{"compound": "amorphous hafnium barium oxynitride (Ba/(Hf+Ba) = 0.27, N/(N+O) = 0.49)", "method": "r2SCAN+rVV10", "remark": "a learned potential made the glass", "isochoric specific heat capacity from harmonic phonons at 500 K [J/g·K]": 0.287, "isochoric specific heat capacity from harmonic phonons at 600 K [J/g·K]": 0.295}
{"compound": "HfCuIn2 intermetallic", "space_group": "P4/mmm", "method": "r2SCAN", "DOS at the Fermi level (SOC included) [per eV per atom]": 0.32}
{"compound": "β′-Ni2TiAl", "method": "r2SCAN", "300 K resistivity of 8-nm-wide square nanowires from r2SCAN, corrected for spin-orbit interaction where applicable [μΩ cm]": 48.3, "Drude relaxation time at 300 K (r2SCAN, with any spin-orbit correction) [fs]": 6.2, "ρph(77 K) from Ziman's resistivity formula [μΩ cm]": 7.60, "ħω_p (r2SCAN, incl. any SOC correction) [eV]": 4.35, "temperature coefficient of the phonon-limited resistivity at 300 K (r2SCAN, with any spin-orbit correction) [% per K]": 0.354, "maximum-to-minimum directional resistivity ratio from r2SCAN with any spin-orbit coupling correction": 1.00}
{"compound": "tin selenide Sn3Se4", "space_group": "C2/m", "system": "(100) face, terminated by half a layer of Sn, with 2 Se beneath", "method": "r2SCAN+rVV10", "outward relaxation of surface Sn atoms relative to the slab center [Å]": -0.01}